{"formula": "Fe3Al9Si", "sg": "P6_3/mmc", "xc": "DFT (r2SCAN)", "E_above_hull [meV per atom]": 0.0, "cohesive energy (E_coh) [eV atom⁻¹]": 4.15, "N(E_F) [per eV per atom]": 0.41, "Sommerfeld parameter γ from the bare DOS at E_F [mJ/(mol K²)]": 12.5, "calculated density [g/cm3]": 4.07}
{"formula": "WTeSe", "sg": "C2/m", "xc": "r2SCAN+rVV10", "50 K vibrational entropy [J/(mol K)]": 11.7, "100 K vibrational entropy [J/(mol K)]": 36.9, "200 K vibrational entropy [J/(mol K)]": 78.0, "298 K vibrational entropy [J/(mol K)]": 105.6, "600 K vibrational entropy [J/(mol K)]": 156.3, "1000 K vibrational entropy [J/(mol K)]": 194.1}